First-principles data

We ran PET-OMat-S (machine-learned potential) on MgZnSn<sub>2</sub>As<sub>4</sub> (space group #7) (on the lattice of MgZnGe2As4) and found that its lowest zone-center optical phonon frequency (negative if imaginary) is 29.11 cm-1.
We ran r2SCAN+rVV10 on a (21-30)-oriented Cs<sub>2</sub>Mo<sub>3</sub>As<sub>3</sub> surface (space group #187) (outermost layer CsAs (out of CsAs<sub>2</sub>), subsurface CsAs (out of CsMoAs), CsMo, Mo (out of MoAs) and As and, on the other side, outermost layer As, subsurface As (out of MoAs), Mo, Mo (out of CsMoAs), Cs, As (out of CsAs<sub>2</sub>) and Mo) and found that its average surface formation energy is 0.68 J/m^2 and its half the trace of the mean surface stress tensor (tensile positive) is 0.1 N/m.
We ran r2SCAN on Ni<sub>2</sub>ZrSb (space group #194) and found that its unsigned quadrupole coupling constant (QCC) of Zr is 8.71 MHz, its highest NQR transition frequency for Zr is 2.61 MHz, its principal EFG component V<sub>zz</sub> at the Sb site is 1.87 ×10²¹ V/m², its η of the EFG at Sb is 0.00, its unsigned quadrupole coupling constant (QCC) of Sb is 24.5 MHz and its highest NQR transition frequency for Sb is 7.35 MHz.
We ran r2SCAN on Pt<sub>2</sub>HfGa (space group #225) and found that its electronic density of states N(E<sub>F</sub>) with SO coupling is 0.49 per eV per atom.